Calculated properties

As2Se3 (Pnma, #62) by r2SCAN and r2SCAN+rVV10 → electronic permittivity 14.3, ionic permittivity 75.0, refractive index 3.79, birefringence 1.478, reflectance below the gap 0.339, electronic polarisability 24.3 Å³ per formula unit; vs experimental value: As2Se3 (amorphous): refractive index = 2.83 (at 1550 nm, annealed glass); As2Se3 (phase not stated): electronic permittivity = 8.8 (along c, 300 K)
NdVO3 (P-1, #2) by r2SCAN+U and HSE06 → electronic permittivity 4.91, ionic permittivity 14.3, refractive index 2.22, birefringence 0.125, reflectance below the gap 0.143, electronic polarisability 8.04 Å³ per formula unit
YP5O14 (C2/c, #15) by hybrid DFT (HSE06) → electronic permittivity 2.50, refractive index 1.58, birefringence 0.016, reflectance below the gap 0.051, electronic polarisability 20.5 Å³ per formula unit
SrGeSe2 (Pmc2_1, #26) by hybrid DFT (HSE06) → electronic permittivity 9.16, refractive index 3.03, birefringence 0.700, reflectance below the gap 0.253, electronic polarisability 18.0 Å³ per formula unit
CaCrSi4O10 (P4/ncc, #130) by r2SCAN+U and HSE06 → electronic permittivity 2.61, ionic permittivity 3.27, refractive index 1.61, birefringence 0.015, reflectance below the gap 0.055, electronic polarisability 17.2 Å³ per formula unit
Na4Ga3Si3O12Cl (P-43n) by hybrid DFT (HSE06) → electronic permittivity 2.28, refractive index 1.51, birefringence 0.000, reflectance below the gap 0.041, electronic polarisability 25.5 Å³ per formula unit
infinite-layer CaCuO2 by PBEsol+U → electronic permittivity 8.63, ionic permittivity 9.44, refractive index 2.94, birefringence 1.253, reflectance below the gap 0.242, electronic polarisability 7.94 Å³ per formula unit
Li4P4O8N4H4·4H2O (P-1, #2) by DFT (r2SCAN) → electronic permittivity 2.38, ionic permittivity 1.99, refractive index 1.54, birefringence 0.025, reflectance below the gap 0.046, electronic polarisability 25.8 Å³ per formula unit
CaGa2Sb2O7 (R32) by DFT (r2SCAN) → electronic permittivity 3.59, ionic permittivity 10.9, refractive index 1.89, birefringence 0.159, reflectance below the gap 0.095, electronic polarisability 21.0 Å³ per formula unit
spiroffite-type Co2Te3O8 by hybrid DFT (HSE06) → electronic permittivity 4.01, refractive index 2.00, birefringence 0.211, reflectance below the gap 0.112, electronic polarisability 22.9 Å³ per formula unit
monoclinic Ba2CoSi2O7 by hybrid DFT (HSE06) → electronic permittivity 2.95, refractive index 1.72, birefringence 0.025, reflectance below the gap 0.070, electronic polarisability 16.9 Å³ per formula unit
Y2ScAlO6 (P2_1/c, #14) by hybrid DFT (HSE06) → electronic permittivity 3.92, refractive index 1.98, birefringence 0.035, reflectance below the gap 0.108, electronic polarisability 13.2 Å³ per formula unit